First-principles data

[DFT (r2SCAN)] rhombohedral NiPtTe2 [R3m]: unit cell volume (hexagonal axes) = 264.4 Å³, number of formula units Z = 3
[DFT (r2SCAN)] cubic AgNSc3 [Pm-3m]: volume of the conventional unit cell = 86.45 Å³, number of formula units Z = 1
[DFT (r2SCAN)] SrCaPd2Si2 [P4mm]: unit cell volume (6 atoms) = 130.5 Å³
[OFR2] orthorhombic MoRu2W [Cmmm]: unit cell volume = 116.3 Å³, number of formula units Z = 2, volume per atom = 14.53 Å³
[DFT-PBEsol] orthorhombic C2I3N2Rb [Pmmn]: volume of the unit cell = 484.7 Å³, number of atoms in the cell = 16, volume per atom = 30.29 Å³
[DFT (r2SCAN)] tetragonal Al2Cu4MgTi [P4/mmm]: unit cell volume = 109.0 Å³, number of atoms in the cell = 8
[DFT-PBEsol] GePb2 [P3m1]: unit-cell volume = 415.5 Å³, number of formula units Z = 4
[DFT (r2SCAN)] monoclinic Ca2CmNbO6 [Pc]: unit cell volume (20 atoms) = 266.6 Å³
[DFT-PBE] LiMgPdSn-type CoFeRuSi: cell volume = 193.1 Å³, number of formula units Z = 4, volume per atom = 12.07 Å³
[PBE+U] tetragonal BaMn4O6 [P-4m2]: unit cell volume (Z = 2) = 274.1 Å³, volume per atom = 12.46 Å³
[DFT-PBEsol] BaAg2Ga [R-3m]: unit cell volume (hexagonal axes, 12 atoms) = 308.6 Å³
[PBE+D3(BJ)] GeBiSbSe4 [R3m]: unit-cell volume (hexagonal axes) = 508.6 Å³, number of atoms in the cell = 21, volume per atom = 24.22 Å³
[DFT (r2SCAN)] TaNbN2 [P-6m2]: conventional cell volume (4 atoms) = 42.52 Å³
[r²SCAN+rVV10] tetragonal CaSn4Te5 [I4/mmm]: conventional cell volume = 638.4 Å³, number of formula units Z = 2
[HSE12s] CdZnSe2 [Pmc21]: cell volume = 207.4 Å³, number of formula units Z = 2
[DFT-PBEsol] orthorhombic IrNiTa [Pnma]: conventional cell volume (12 atoms) = 170.0 Å³, volume per atom = 14.17 Å³
[DFT (LDA)] trigonal Ca2F6Mg [P-31m]: unit-cell volume = 113.5 Å³, number of atoms in the cell = 9
[DFT (r2SCAN)] tetragonal As2Nb5V [P-4m2]: unit cell volume (8 atoms) = 130.1 Å³, volume per atom = 16.26 Å³
[PET-MAD-S 1.6 (machine-learned potential)] cubic AlF6La [Fm-3m]: cell volume V (Z = 4) = 571.6 Å³
[MACE-MPA-0 (machine-learned potential)] monoclinic ordered Sn0.75Ge0.25Te [P2/c]: cell volume (16 atoms) = 500.1 Å³
[AM05] cubic HNTi [F-43m]: cell volume V (12 atoms) = 99.57 Å³
[DFT (r2SCAN)] orthorhombic Ge2Si2TiW [F222]: cell volume = 350.6 Å³, number of formula units Z = 4, volume per atom = 14.61 Å³
[DFT (r2SCAN)] tetragonal CNNbTi [P4/mmm]: unit-cell volume = 41.73 Å³, number of formula units Z = 1
[r²SCAN+rVV10] tetragonal RuZnZr2 [P4/mmm]: conventional cell volume = 70.99 Å³, number of formula units Z = 1, volume per atom = 17.75 Å³